{"compound": "magnesium chromium nitride MgCrN2", "space_group": "P6_3/mmc", "method": "r2SCAN", "site magnetic moment (max.) [Bohr magnetons]": 0.94, "saturation magnetization [T]": 0.00, "energetic preference for ferromagnetism over the lowest-lying alternative ordering [meV per magnetic atom]": -33}
{"compound": "strontium cobalt oxide Sr2CoO4", "space_group": "I4/mmm", "method": "r2SCAN+U", "remark": "the magnetic order is undecided", "site magnetic moment (max.) [Bohr magnetons]": 2.51, "saturation magnetization [T]": 0.38, "absolute value of the spin polarization at EF [%]": 100, "energetic preference for ferromagnetism over the lowest-lying alternative ordering [meV per magnetic atom]": 2}
{"compound": "antiperovskite Mn3InN", "space_group": "Pm-3m", "method": "r2SCAN", "site magnetic moment (max.) [Bohr magnetons]": 3.29, "saturation magnetization [T]": 0.59, "absolute value of the spin polarization at EF [%]": 12, "energetic preference for ferromagnetism over the lowest-lying alternative ordering [meV per magnetic atom]": -99, "measured": "saturation moment per atom = 0.618 μB (perovskite, ferromagnetic, per Mn atom)"}
{"compound": "lithium cobalt fluoride LiCo2F6", "space_group": "P1", "method": "r2SCAN+U", "site magnetic moment (max.) [Bohr magnetons]": 3.10, "saturation magnetization [T]": 0.11, "energetic preference for ferromagnetism over the lowest-lying alternative ordering [meV per magnetic atom]": -64}
{"compound": "SrCoGe2O6", "space_group": "P-31m", "method": "r2SCAN+U", "remark": "the magnetic order is undecided", "site magnetic moment (max.) [Bohr magnetons]": 2.56, "saturation magnetization [T]": 0.27, "energetic preference for ferromagnetism over the lowest-lying alternative ordering [meV per magnetic atom]": 0.0}
{"compound": "iron chromium fluoride FeCrF4", "space_group": "C2/m", "method": "r2SCAN", "site magnetic moment (max.) [Bohr magnetons]": 3.39, "saturation magnetization [T]": 0.00, "energetic preference for ferromagnetism over the lowest-lying alternative ordering [meV per magnetic atom]": -36}
{"compound": "Lu3AuC", "space_group": "Pm-3m", "method": "r2SCAN", "site magnetic moment (max.) [Bohr magnetons]": 0.14, "saturation magnetization [T]": 0.13, "absolute value of the spin polarization at EF [%]": 29, "energetic preference for ferromagnetism over the lowest-lying alternative ordering [meV per magnetic atom]": 50.2}
{"compound": "barium magnesium manganese oxide Ba2MgMnO6", "space_group": "Fm-3m", "method": "PBE", "site magnetic moment (max.) [Bohr magnetons]": 1.13, "saturation magnetization [T]": 0.09, "absolute value of the spin polarization at EF [%]": 95, "energetic preference for ferromagnetism over the lowest-lying alternative ordering [meV per magnetic atom]": 39}
{"compound": "TiVO3", "space_group": "R3c", "method": "r2SCAN+U+rVV10", "site magnetic moment (max.) [Bohr magnetons]": 1.94, "saturation magnetization [T]": 0.00, "energetic preference for ferromagnetism over the lowest-lying alternative ordering [meV per magnetic atom]": -64}
{"compound": "Fe-Ir compound FeIr3", "space_group": "Pm-3m", "method": "r2SCAN", "site magnetic moment (max.) [Bohr magnetons]": 3.21, "saturation magnetization [T]": 0.00, "absolute value of the spin polarization at EF [%]": 0.0, "energetic preference for ferromagnetism over the lowest-lying alternative ordering [meV per magnetic atom]": -53}
{"compound": "K2MnSbCl", "space_group": "P4/nmm", "method": "r2SCAN+rVV10", "site magnetic moment (max.) [Bohr magnetons]": 4.22, "saturation magnetization [T]": 0.00, "energetic preference for ferromagnetism over the lowest-lying alternative ordering [meV per magnetic atom]": -306}
{"compound": "barium strontium cobalt oxide BaSrCo2O5", "space_group": "Pmmm", "method": "r2SCAN+U", "site magnetic moment (max.) [Bohr magnetons]": 2.78, "saturation magnetization [T]": 0.00}
{"compound": "barium chloride BaCl3", "space_group": "P2_1/m", "method": "r2SCAN", "site magnetic moment (max.) [Bohr magnetons]": 0.69, "saturation magnetization [T]": 0.09, "absolute value of the spin polarization at EF [%]": 51}
{"compound": "neptunium palladium antimonide NpPdSb", "space_group": "P6_3mc", "method": "PBE", "site magnetic moment (max.) [Bohr magnetons]": 3.66, "saturation magnetization [T]": 0.00, "absolute value of the spin polarization at EF [%]": 0.0, "energetic preference for ferromagnetism over the lowest-lying alternative ordering [meV per magnetic atom]": -15}
{"compound": "UZr3C4", "space_group": "Pm-3m", "method": "r2SCAN", "remark": "the magnetic order is undecided", "site magnetic moment (max.) [Bohr magnetons]": 0.83, "saturation magnetization [T]": 0.00, "absolute value of the spin polarization at EF [%]": 0.0, "energetic preference for ferromagnetism over the lowest-lying alternative ordering [meV per magnetic atom]": -1.3}
{"compound": "nickel chromium fluoride NiCrF6", "space_group": "Fm-3m", "method": "r2SCAN", "site magnetic moment (max.) [Bohr magnetons]": 1.69, "saturation magnetization [T]": 0.43, "energetic preference for ferromagnetism over the lowest-lying alternative ordering [meV per magnetic atom]": 31}
{"compound": "barium praseodymium nickel oxide BaPrNiO4", "space_group": "P4/nmm", "method": "r2SCAN", "remark": "4f moments left out; the magnetic order is undecided", "site magnetic moment (max.) [Bohr magnetons]": 0.97, "saturation magnetization [T]": 0.12, "absolute value of the spin polarization at EF [%]": 76, "energetic preference for ferromagnetism over the lowest-lying alternative ordering [meV per magnetic atom]": 1}
{"compound": "Y-Pb compound Y3Pb", "space_group": "Pm-3m", "method": "r2SCAN", "site magnetic moment (max.) [Bohr magnetons]": 0.56, "saturation magnetization [T]": 0.25, "absolute value of the spin polarization at EF [%]": 42, "energetic preference for ferromagnetism over the lowest-lying alternative ordering [meV per magnetic atom]": 33}
{"compound": "Th-U-Pd-Pt compound Th3U2Pd2Pt13", "space_group": "P4/mmm", "method": "r2SCAN+rVV10", "remark": "the magnetic order is undecided", "site magnetic moment (max.) [Bohr magnetons]": 2.11, "saturation magnetization [T]": 0.15, "absolute value of the spin polarization at EF [%]": 86, "energetic preference for ferromagnetism over the lowest-lying alternative ordering [meV per magnetic atom]": 0.0}
{"compound": "barium manganese iron oxide Ba2MnFeO6", "space_group": "Fm-3m", "method": "r2SCAN+U", "site magnetic moment (max.) [Bohr magnetons]": 3.78, "saturation magnetization [T]": 0.74, "absolute value of the spin polarization at EF [%]": 23, "energetic preference for ferromagnetism over the lowest-lying alternative ordering [meV per magnetic atom]": 45}
{"compound": "manganese lead oxide MnPb8O", "space_group": "C2/m", "method": "r2SCAN", "site magnetic moment (max.) [Bohr magnetons]": 3.86, "saturation magnetization [T]": 0.00, "absolute value of the spin polarization at EF [%]": 0.0, "energetic preference for ferromagnetism over the lowest-lying alternative ordering [meV per magnetic atom]": -117}
{"compound": "MnO3", "space_group": "P4/mmm", "method": "r2SCAN+U", "site magnetic moment (max.) [Bohr magnetons]": 2.10, "saturation magnetization [T]": 0.00, "absolute value of the spin polarization at EF [%]": 0.0, "energetic preference for ferromagnetism over the lowest-lying alternative ordering [meV per magnetic atom]": -23}
{"compound": "potassium iron sulfide K3Fe2S4", "space_group": "P2_1/m", "method": "r2SCAN", "site magnetic moment (max.) [Bohr magnetons]": 3.39, "saturation magnetization [T]": 0.00, "energetic preference for ferromagnetism over the lowest-lying alternative ordering [meV per magnetic atom]": -160}
{"compound": "vanadium molybdenum fluoride VMoF6", "space_group": "R-3", "method": "r2SCAN+U", "site magnetic moment (max.) [Bohr magnetons]": 1.76, "saturation magnetization [T]": 0.55, "energetic preference for ferromagnetism over the lowest-lying alternative ordering [meV per magnetic atom]": 2.7}